DFT results

Crystal  Space group  System  expt.  Functional  Result
tetragonal LiYO$_2$  -  -  LiYO2 (phase not stated): density = 4.12 g/cm³  DFT-r2SCAN  theoretical density 4.16 g/cm³; cohesive energy per atom 5.99 eV atom⁻¹
alpha-GeTe  R3m  -  -  r2SCAN+D4  electron effective mass m* 0.20 m0
monoclinic Cd$_2$Hg$_2$S$_2$TeSe  Pm  1 + 1 superlattice  -  PET-MAD-S 1.6 (machine-learned potential)  bulk modulus K 48 GPa
rhombohedral intermetallic SnBi$_2$  R3m  -  -  r2SCAN, from the Fermi surface  mean plasma frequency 1.07 eV
tetragonal SrCu$_2$SiAs  I4mm  -  -  DFT-r2SCAN  line resistivity at 8 nm linewidth and 300 K (square cross-section, r2SCAN) 36.0 μΩ·cm
zincblende GaP  -  -2.25% biaxial strain in the (001) plane, other dimensions held  unstrained GaP (zincblende, F-43m): electron mass = 0.35 m_e  DFT-r2SCAN  electron effective mass m* 0.31 m0
cubic intermetallic Be$_5$Pt  F$\bar{4}$3m  -  -  PET-OMAD-S (machine-learned potential)  aggregate compressional wave velocity V$_P$ 6.856 km s⁻¹; transverse sound velocity v$_t$ of the polycrystalline aggregate 4.342 km s⁻¹; Debye temperature from elastic constants 690.1 K
monoclinic SnI$_2$F$_2$  P2/c  -  -  r2SCAN+rVV10  theoretical density 4.30 g/cm³; formation energy ΔE$_{cp}$ relative to the most competing phases 46 meV per atom; cohesive energy per atom 3.14 eV atom⁻¹
monoclinic Sr$_4$N$_2$Te  P2/m  -  -  DFT-HSE06  theoretical smallest valence-to-conduction band separation at the same k-point 0.66 eV
cubic antiperovskite Rb$_3$OBr  -  -  -  r2SCAN+rVV10 with independent particles and r2SCAN+rVV10's gap  independent-particle electronic dielectric constant 3.03; spread of the absorption onset energy E$_{onset}$ between polarisations 0.00 eV
tetragonal vanadium tantalum oxide (VTaO$_4$)  I$\bar{4}$m2  -  -  DFT-PBEsol  frequency of the lowest Γ-point optical mode (negative values denote imaginary frequencies) 98.49 1/cm
cubic lead oxide (PbO)  P2$_1$3  temperature: 300  -  DFT-r2SCAN  lattice contribution to the thermal conductivity at 300 K, maximized over direction (Boltzmann equation, r2SCAN functional) 5.23 W m-1 K-1; isotropic average of the lattice thermal conductivity tensor at 300 K without isotopic disorder (phonon Boltzmann equation, r2SCAN meta-GGA) 5.24 W m-1 K-1; 4-phonon to total scattering rate ratio for heat-carrying modes (phonon BTE, r2SCAN, 300 K) 7 %; phonon MFP at 50% of cumulative κ$_L$ at 300 K from the Boltzmann transport equation with r2SCAN 49.4 nm